Simulation summary

## La2Pd2Au (space group Cmmm)
r2SCAN results
wavelength of the dip in R(λ): 490 nm
dip reflectivity R_dip: 37 %